Computed values

- Li2AgIn (space group F-43m): r2SCAN per-atom electron population of the occupied Ag(4d) states 9.8, barycentre of the filled part of the Ag 4d band referenced to the Fermi energy -5.02 eV, per-atom electron population of the occupied In(5s) states 1.4, barycentre of the filled part of the In 5s band referenced to the Fermi energy -5.64 eV, per-atom electron population of the occupied In(5p) states 2.9, barycentre of the filled part of the In 5p band referenced to the Fermi energy -1.89 eV
- ZnAl2SiO6 (space group C2/c): r2SCAN per-atom electron population of the occupied Zn(3d) states 9.9, centre of gravity of the occupied Zn 3d states with respect to the top of the valence band -4.14 eV, per-atom electron population of the occupied Al(3p) states 0.7, centre of gravity of the occupied Al 3p states with respect to the top of the valence band -3.25 eV, per-atom electron population of the occupied Si(3p) states 0.9, centre of gravity of the occupied Si 3p states with respect to the top of the valence band -4.04 eV
- LaCuIn4 (space group Cmcm): r2SCAN per-atom electron population of the occupied In(5s) states 1.1, barycentre of the filled part of the In 5s band referenced to the Fermi energy -5.58 eV, per-atom electron population of the occupied In(5p) states 2.0, barycentre of the filled part of the In 5p band referenced to the Fermi energy -3.18 eV
- Rh2AgGa2 (space group P4/mbm): r2SCAN per-atom electron population of the occupied Rh(4d) states 8.5, barycentre of the filled part of the Rh 4d band referenced to the Fermi energy -2.36 eV, per-atom electron population of the occupied Ag(4d) states 9.8, barycentre of the filled part of the Ag 4d band referenced to the Fermi energy -4.72 eV, per-atom electron population of the occupied Ga(4s) states 1.1, barycentre of the filled part of the Ga 4s band referenced to the Fermi energy -7.32 eV